Q: What does r²SCAN give for AsLa2P4Sc3 (space group Imm2, No. 44) (under biaxial strain of +0.8% in the (010) plane)?
A: The lowest optical phonon at the zone centre (negative if imaginary) is 62.75 cm⁻¹.

Q: What does HSE06 give for Tl2ThSnTe4 (space group P2/m)?
A: The theoretical least direct gap is 1.12 eV, the theoretical band gap with spin-orbit coupling is 0.96 eV and the theoretical least direct gap with spin-orbit coupling is 1.09 eV.

Task: estimate the r²SCAN result for La2O4Pt (space group Cmce, No. 64) (at T = 300 K).
Answer: lattice thermal conductivity 8.0 W/(m K), isotopically pure lattice thermal conductivity 8.0 W/(m K), lattice thermal conductivity in 100 nm grains 5.7 W/(m K), lattice thermal diffusivity 3.5 mm²/s, isochoric heat capacity 2.28 MJ/(m³ K) and heat capacity weighted anharmonic linewidth percent of frequency 3.1

Q: What does r2SCAN+U give for Ba2MoO6Y (space group P2_1/c, No. 14)?
A: The Curie temperature is 16 K, the mean field temperature is 26 K, the Curie Weiss temperature is 26 K and the magnon bandwidth is 39 meV.
As measured, Ba2MoO6Y (double perovskite, Fm-3m) has a Curie-Weiss temperature of -91 K.

Q: What does r²SCAN give for Fe6NiPt (space group Cmmm, No. 65)?
A: The mean Bader charge (Fe) is 0.27 e, the mean Bader charge (Ni) is -0.34 e and the mean Bader charge (Pt) is -1.29 e.

Task: estimate the r2SCAN+rVV10 result for SrRuO3(100) (Pnma) on K2Te(110) (Fm-3m) (remark: this method failed a lab check: work of separation).
Answer: work of separation 0.952 J/m²

Q: What does r2SCAN+rVV10 give for Sr4PS2Cl (space group I4/mmm)?
A: The volume is 28 Å³/atom.

Q: What does r²SCAN give for a (11-20)-oriented surface of C3V4 (space group R-3m, No. 166) (thickness t = 7.2 Å)?
A: The density of states within about 0.2 eV of the Fermi level is 0.667 states/eV per atom.

Q: What does PBE0 give for BeAl6O10 (beryllium hexaaluminate) (space group P2_1/c, No. 14)?
A: The theoretical band gap is 8.2 eV.

Q: What does r²SCAN give for FeGa4Rh5 (space group P4/mmm, No. 123)?
A: The energy of formation is -0.6 eV/atom.

Q: What does r²SCAN give for Ag2AlBa (space group P6_3/mmc, No. 194)?
A: The permittivity at 633 nm (ε1) is -9.6 and the permittivity at 633 nm (ε2) is 10.

Task: estimate the r²SCAN result for ScCoPdGa (space group F-43m).
Answer: log moment slope with log volume 0.92 and hydrostatic bulk modulus 133 GPa

Task: estimate the r²SCAN result for Ti4C (space group R-3m).
Answer: unscreened plasma energy of free electrons 2.85 eV, lowest plasmon 16.65 eV, sunlight absorbed by an opaque piece 46 %, daylight through a 10 nm film 29 % and mean interband ε2 from 800 to 2500 nm 36

Task: estimate the r2SCAN + spin-orbit coupling result for CsCr(NH3)6(ClO4)2Cl2 (space group R-3).
Answer: spin magnetisation 0.09 T

Q: What does r2SCAN with HSE06 band edges give for a vacant vanadium site in columbite-type magnesium metavanadate (space group Pbcn, No. 60)?
A: The zero phonon line (hole capture at charge -1) is 2.09 eV.

Q: What does CHGNet 0.3.0+D3(BJ) (machine-learned potential) give for chalcostibite copper antimony disulphide (uniaxial [010] strain of -3.6%, laterally clamped) (remark: doubtful: it relaxed to a cell whose proportions differ from the given one's by over 8%)?
A: The energy relative to the unstrained cell is 6.779 meV/atom and the uniaxial stress, positive in tension is -3.014 GPa.

Q: What does HSE06 give for CoIr5 (space group P4/mmm)?
A: The volume is 14 Å³/atom.

Q: What does Boltzmann equation in r2SCAN+U give for Cu13Mg6Co3RhSb3O26 (space group C2)?
A: The mean width of the phonons, as a share of their frequency, at 300 K by the Boltzmann equation in r2SCAN+U is 0.99 %, the mean lattice thermal conductivity at 300 K by the Boltzmann equation in r2SCAN+U is 18.51 W/(m K) and the mean lattice thermal conductivity in r2SCAN+U at 300 K in grains of 50 nm is 6.8 W/(m K).

Q: What does r²SCAN give for Ca8In2Pt (space group C2/m, No. 12)?
A: The reflectance (450 nm) is 50 %, the reflectance (550 nm) is 54 %, the reflectance (633 nm) is 58 % and the reflectance (650 nm) is 58 %.

Task: estimate the rSCAN result for Ag2LaY3 (space group P4/mmm, No. 123).
Answer: volume 28 Å³/atom

Task: estimate the HSE06 result for a (010)-oriented surface of diindium pentatelluride(I) (terminated by Te over Te and Te, from the bulk band edges).
Answer: surface electron affinity 4.1 eV

Q: What does r²SCAN give for CaGaLa2O (space group P4/mmm, No. 123)?
A: The nearest neighbours (Ca–O) is 2.38 Å, the nearest neighbours (La–O) is 2.52 Å and the nearest neighbours (La–Ga) is 3.46 Å.

Task: estimate the r²SCAN result for InGa2Al2P5 (space group Imm2).
Answer: hole mass (harmonic mean over directions) 0.316 m_e

Q: What does r²SCAN give for AuPt2Sc3 (space group P4/mmm, No. 123)?
A: The permittivity at 633 nm (ε1) is -5.7 and the permittivity at 633 nm (ε2) is 5.8.